CsRb2Au3As2 [R-3m] was studied in HSE06, where its unit-cell volume (hexagonal axes, Z = 3) equals 762.3 Å³.